DFT results

r2SCAN gives Ni₂RuSe₄ (P1̄, triclinic) a D(E_F) of 0.54 per eV per atom.